DFT results

| Formula | Theory | Conduction band offset (β-Al₁.₅In₀.₂₅Ga₀.₂₅O₃ relative to β-Al₀.₇₅In₀.₂₅GaO₃) [eV] | Calculated energy gap of β-Al₀.₇₅In₀.₂₅GaO₃ [eV] | Calculated energy gap of β-Al₁.₅In₀.₂₅Ga₀.₂₅O₃ [eV] |
|---|---|---|---|---|
| β-Al₀.₇₅In₀.₂₅GaO₃–β-Al₁.₅In₀.₂₅Ga₀.₂₅O₃ heterointerface on β-Al₁.₂₅In₀.₅Ga₀.₂₅O₃(−201) | a dielectric-dependent hybrid + SOC | 0.466 | 5.44 | 6.17 |